{"compound": "nickel platinum fluoride (NiPtF6)", "space_group": "P-31c", "method": "r²SCAN+U", "saturation magnetization [T]": 0.25, "experimental value": "NiPtF6 (LiSbF6 type, R-3): saturation moment per atom = 0.136 μB (4.2 K, magnetization vs 1/H)"}
{"compound": "intermetallic CoPd4Pt", "space_group": "C2/m", "method": "r²SCAN", "enthalpy of formation [eV per atom]": -0.04}
{"compound": "copper tantalum sulfide (CuTaS3)", "space_group": "P2_1/m", "method": "r²SCAN+rVV10", "me* [m_0]": 0.55}
{"compound": "intermetallic VIrPd2", "space_group": "Ama2", "method": "r²SCAN", "total magnetic moment per atom [μB per atom]": 0.00}
{"compound": "W3Cr3C2N4", "space_group": "P3m1", "method": "GGA-PBEsol", "enthalpy of formation [eV per atom]": -0.12}
{"compound": "Ce(H2PO2)3·H2O", "space_group": "P-1", "method": "r²SCAN+rVV10 shifted to the HSE06 gap", "refractive index at 589 nm for light polarized at 21° to b": 1.56, "refractive index for 589 nm light polarised at an angle of 51° to the a-axis": 1.58, "refractive index for 589 nm light polarised at an angle of 44° to the a-axis": 1.58}
{"compound": "SrZnSbF", "space_group": "P4/nmm", "method": "r²SCAN", "u_rms of Sr along c at 298 K [angstrom]": 0.129, "square root of the mean-square displacement (MSD) of Sr along an axis normal to c at 298 K [angstrom]": 0.105, "u_rms of Zn along c at 298 K [angstrom]": 0.144, "square root of the mean-square displacement (MSD) of Zn along an axis normal to c at 298 K [angstrom]": 0.126, "u_rms of Sb along c at 298 K [angstrom]": 0.120, "square root of the mean-square displacement (MSD) of Sb along an axis normal to c at 298 K [angstrom]": 0.110}
{"compound": "RbPaSeS2", "space_group": "P4/mmm", "method": "r²SCAN+rVV10", "electric field gradient Vzz at Se [×10²¹ V/m²]": -1.26, "Se quadrupolar asymmetry parameter ηQ": 0.00, "electric field gradient Vzz at S [×10²¹ V/m²]": -1.14, "S quadrupolar asymmetry parameter ηQ": 0.44, "absolute value of eQV_zz/h at the sulfur nucleus [MHz]": 1.91, "frequency of the uppermost S NQR line [MHz]": 0.988}
{"compound": "C17H16Cl2N2", "space_group": "P-1", "method": "r²SCAN+rVV10", "C 2p electron count per atom (filled states)": 2.8, "carbon 2p band centre (filled states only, valence band top at zero) [eV]": -4.73, "H 1s electron count per atom (filled states)": 0.7, "hydrogen 1s band centre (filled states only, valence band top at zero) [eV]": -5.34, "N 2p electron count per atom (filled states)": 3.5, "nitrogen 2p band centre (filled states only, valence band top at zero) [eV]": -2.81}
{"compound": "intermetallic Ti4TaMn", "space_group": "C2/m", "method": "r²SCAN", "calculated bandgap energy [eV]": 0.00}
{"compound": "δ-Ni2Si (001) grown on chalcopyrite CuInTe2 (110)", "method": "r²SCAN+rVV10", "minimum interfacial distance [angstrom]": 2.30, "dipole-induced potential shift at the interface [eV]": 0.138}
{"compound": "CoPdNi2", "space_group": "I-4m2", "system": "(100) surface, 3.6 Å film", "method": "HSE06", "remark": "doubtful", "vacuum work function [eV]": 4.42}